Calculated properties

r2SCAN meta-GGA gives beta-Pt2Si an epitaxial strain on ZnO(0001) at the optimal symmetry-conserving lattice match of 0.00 %, a minimum matching area on ZnO(0001) within 2% lattice mismatch of 36 Å², a misfit strain for the best simple symmetry-preserving match to ZnO(0001) of 0.00 % and a strain ε at the optimal simple lattice match with ZnO(0001) of 0.00 %.